r²SCAN predicts that NdOs₄P₁₂ (space group Im3̄, No. 204) has an unscreened free-electron (Drude) plasma energy of 1.68 eV, a first (lowest) plasmon energy of 20.86 eV, a solar absorptivity of the opaque material of 60 %, a daylight transmittance of a 10 nm film of 31 % and a mean imaginary part of the interband dielectric function from 800 to 2500 nm of 7.4. r2SCAN+U+rVV10 shifted to the HSE06 gap gives Tl₂MnCl₆ (space group Fm3̄m, No. 225) a long-wavelength limit of the optical refractive index n_∞ of 2.25, a high-frequency dielectric constant ε_∞ of 5.05, a refractive index n (λ = 589 nm) of 2.57, an E_onset (direct absorption, α = 1/μm) of 2.12 eV, a calculated offset of the absorption onset above the band gap of 0.58 eV and an E_onset (direct absorption, α = 10/μm) of 2.52 eV. r²SCAN predicts that GeSi₃ (space group P6̄m2, No. 187) has a softest optical mode frequency at q = 0 (negative if unstable) of 73.69 cm^-1. r²SCAN predicts that CuMnCr₄S₈ (space group F4̄3m, No. 216) has a magnetic moment of 1.14 μ_B/atom. r²SCAN gives Ba₂Mg₄In₃Sn (space group P4̄m2, No. 115) a Mg–In nearest-neighbor distance of 2.87 Å, a Mg–Sn nearest-neighbor distance of 2.96 Å and a Ba–Mg nearest-neighbor distance of 3.75 Å. r2SCAN+rVV10 predicts that Li2Pb3CeSe6 (space group C2/m) has a cell volume per atom of 26.0 Å³ per atom. HSE06 + spin-orbit coupling gives In₀.₃₇₅Al₀.₆₂₅As/GaAs₀.₈₁₂₅Sb₀.₁₈₇₅ grown on GaAs(001) a conduction band offset of GaAs₀.₈₁₂₅Sb₀.₁₈₇₅ with respect to In₀.₃₇₅Al₀.₆₂₅As of -0.201 eV, a valence band offset of In₀.₃₇₅Al₀.₆₂₅As with respect to GaAs₀.₈₁₂₅Sb₀.₁₈₇₅ of -0.525 eV, a calculated band gap E_g of In₀.₃₇₅Al₀.₆₂₅As of 1.72 eV and a calculated band gap E_g of GaAs₀.₈₁₂₅Sb₀.₁₈₇₅ of 0.989 eV. r2SCAN+rVV10 gives C2/c ZnSiO3(110) on Pnma MoO3(100) a W_sep of 0.282 J/m2, a shortest film–substrate distance of 2.16 Å and an interface dipole potential of 0.751 eV. r²SCAN predicts that PtIn₄Ga (space group I4₁/amd, No. 141) has a Pt–In nearest-neighbor distance of 2.79 Å and an In–Ga nearest-neighbor distance of 2.86 Å. r²SCAN predicts that BaInGe (space group P3m1) has an abs(C_Q) for In of 3.45 MHz, an In NQR frequency ν_NQR (highest line) of 0.574 MHz, a V_zz(Ge) of -1.11 ×10²¹ V/m², an EFG asymmetry parameter η at the Ge site of 0.00, an abs(C_Q) for Ge of 5.27 MHz and a Ge NQR frequency ν_NQR (highest line) of 0.879 MHz. HSE06 + spin-orbit coupling predicts that electrons in CdPdF6 (space group R-3) has a Seebeck coefficient α for a doping density of 1e+18/cm³ at 900 K of -840 μV/K, a Seebeck coefficient α for a doping density of 1e+19/cm³ at 900 K of -642 μV/K, a Seebeck coefficient α for a doping density of 1e+20/cm³ at 900 K of -443 μV/K and a Seebeck coefficient α for a doping density of 1e+21/cm³ at 900 K of -245 μV/K. r2SCAN+rVV10 gives La₆Bi₃AsTe₂ (space group C2/m, No. 12) an E_f of -1.59 eV per atom. r²SCAN predicts that LaNi₂Sn₂ (space group I4/mmm, No. 139) has a wavelength of the dip in R(λ) of 430 nm and a reflectivity at the dip wavelength of 34 %. r2SCAN with HSE06's opening gives amorphous SiO2/largely crystalline HfO2 with an oxide layer of Be, at 3.6×10¹⁴ cations/cm² (remark: a learned potential made the glass; this method failed its lab check) a calculated slab E_g of 5.084 eV. r²SCAN predicts that O migration by the interstitial mechanism in Co (space group P63/mmc) (hcp) (remark: In r2SCAN this host's supercell distorts by itself, as its close-packed layers shift by about 0.02 Å into pairs, which gains about 0.3 eV) has an E_m in the (0 0 1) plane of 0.98 eV and an upper limit of the migration energy for three-dimensional diffusion of 0.98 eV. r2SCAN+rVV10 predicts that KNdGeS₄ (space group P2₁, No. 4) has a 3p-projected electron count per S site in the occupied bands of 4.7 and a centroid of the occupied S 3p PDOS (E_VBM = 0) of -1.75 eV. r²SCAN gives Sb3O4Br (space group P4/mmm) a strong-absorption onset (α = 10 μm⁻¹) of 2.771 eV, a reflectivity R(λ = 589 nm) of 24.43 %, a refractive index n (λ = 589 nm) of 2.955, an optical extinction coefficient at a wavelength of 589 nm of 0.019, a refractive index n (λ = 193 nm) of 2.026 and an optical extinction coefficient at a wavelength of 193 nm of 1.940. r²SCAN gives Li₂CaTiO₄ (space group I4̄2m, No. 121) an electron effective mass in the ab plane of 5.8 m_0 and an electron effective mass along c of 3.3 m_0. r²SCAN gives La2IrSn3 (space group Cm) a C11 of 102 GPa, a C12 of 56.4 GPa, a C13 of 36.1 GPa, a C22 of 132 GPa, a C23 of 59.8 GPa and a C33 of 113 GPa. r²SCAN predicts that CdHgRu₄P₂ (space group Amm2, No. 38) (1/1 superlattice) has a calculated energy band gap of 0.00 eV. r²SCAN predicts that InAlP₂ (space group P4̄m2, No. 115) (T/K = 300) has an upper cut-off frequency enclosing 50% of the integrated spectral thermal conductivity κ(ω) of 56 cm^-1 and an upper cut-off frequency enclosing 90% of the integrated spectral thermal conductivity κ(ω) of 154 cm^-1. r²SCAN gives ScSeF (space group P63mc) an electron band mass of 1.76 m_0. r²SCAN gives substitutional Se on the Cl site in CsYSnCl₆ (space group P312, No. 149) (dopant: Se, 5.56%) a calculated max. energy gap near E_F of 2.536 eV and a calculated HOMO-LUMO energy gap ΔE_HL of 0.651 eV. r²SCAN gives Cu2P7 (space group C2/m) a C44 of 48.1 GPa, a C55 of 60.7 GPa, a C66 of 57.8 GPa, a C15 of 18.6 GPa, a C25 of -11.7 GPa and a C35 of 20.0 GPa.